When V2WO6 (P4_2/mnm, No. 136) is calculated with r2SCAN+U, the √⟨u_c²⟩ of V at 298 K is 0.055 angstrom, the 298 K rms displacement ⟨u_⊥c²⟩^(1/2) of vanadium atoms is 0.065 angstrom, the √⟨u_c²⟩ of W at 298 K is 0.056 angstrom, the 298 K rms displacement ⟨u_⊥c²⟩^(1/2) of tungsten atoms is 0.060 angstrom, the √⟨u_c²⟩ of O at 298 K is 0.070 angstrom and the 298 K rms displacement ⟨u_⊥c²⟩^(1/2) of oxygen atoms is 0.075 angstrom.
We ran r²SCAN on Hf6RhIn2 (P-62m, No. 189) and found that its distance between the nearest hafnium and rhodium atoms is 2.65 angstrom and its distance between the nearest hafnium and indium atoms is 3.01 angstrom.
When La2Ir2Sn (C2/c, No. 15) is calculated with r²SCAN, the DOS at the Fermi level is 0.56 per eV per atom.
When Sm3Zn11 (Immm, No. 71) is calculated with r²SCAN, the shear modulus G is 42.4 GPa, the Young's modulus is 108 GPa, the Poisson coefficient is 0.28, the mass per unit volume is 7.73 g/cm³, the bulk modulus is 81.5 GPa and the Ranganathan–Ostoja-Starzewski anisotropy index is 0.69.